Q: What does DFT (r2SCAN) give for scandium rhodium phosphide (ScRh6P4) in P-6m2?
A: The total magnetic moment per formula unit is 0.00 μB.